Crystal; Symmetry; Theory; ωp [eV]; RMS Fermi velocity [×10⁵ m/s]; ρ·λ [×10⁻¹⁶ Ω m²]; Smallest principal plasma frequency [eV]; Maximum plasma energy ħω_p [eV]; ρλ product along the best axis [×10⁻¹⁶ Ω m²]
Ca₆Au₃Zn; P2₁/m, monoclinic; DFT-r2SCAN; 2.35; 3.15; 30.5; 1.95; 2.75; 24.0
HfCoC; P6̄2m, hexagonal; DFT-r2SCAN; 1.98; 2.95; 39.4; 1.79; 2.31; 31.2
Y₈IrIn₂; C2/m, monoclinic; DFT-r2SCAN; 1.63; 2.06; 41.3; 1.51; 1.75; 37.3
Ca₂Cu₄AsP₃; P4̄m2, tetragonal; DFT-r2SCAN; 4.67; 7.10; 17.1; 2.10; 5.52; 12.3
UAs2; P4/nmm; DFT-r2SCAN; 1.61; 2.14; 49.1; 0.89; 1.87; 37.2
Pt₂NiIn; P4/mmm, tetragonal; DFT-r2SCAN; 4.72; 5.10; 12.8; 4.55; 5.03; 11.9
Yb₂Au₃Sn₂; R3̄m, rhombohedral; DFT-r2SCAN; 2.70; 3.53; 25.5; 1.96; 3.00; 20.7
YSc₂Pd₂; P4/mbm, tetragonal; DFT-r2SCAN; 2.43; 2.43; 21.9; 2.00; 3.11; 14.8
RhPt5Sn2; Pbam; DFT-r2SCAN; 2.32; 2.49; 24.5; 2.30; 2.35; 23.6
Sr3Ir3Si2; Pnma; DFT-r2SCAN; 2.32; 3.31; 32.8; 1.55; 3.22; 18.0
CaNiIn; Pnma; DFT-r2SCAN; 3.89; 4.71; 16.1; 3.03; 4.82; 10.5
Ta₂Nb₅W₅; C2/m, monoclinic; DFT-r2SCAN; 6.26; 5.67; 7.80; 5.62; 7.31; 5.72
TiTaS₄; C2/m, monoclinic; r2SCAN+rVV10; 3.55; 5.05; 20.3; 1.28; 4.49; 13.0
SrLaIn₂; Pmmm, orthorhombic; DFT-r2SCAN; 3.57; 5.90; 24.7; 2.79; 4.51; 15.8
MgZr₃Cu₄; I4/mmm, tetragonal; DFT-r2SCAN; 3.23; 2.99; 15.4; 3.20; 3.25; 15.4
Mn₄Pt₁₅Al; P4/mmm, tetragonal; DFT-r2SCAN; 4.91; 4.29; 9.74; 4.58; 5.07; 9.08